With r2SCAN+rVV10 with HSE06 band edges, we obtain for L-Mg$_{2}$NF(101)/hexagonal CaP(10-10) a VBM of the film relative to the substrate of -1.48 eV and a CBM of the film relative to the substrate of 1.16 eV. With r2SCAN meta-GGA, we obtain for LaHfCo$_{6}$B$_{4}$ (space group Pmmm) an atomic volume of 10.8 Å³/atom.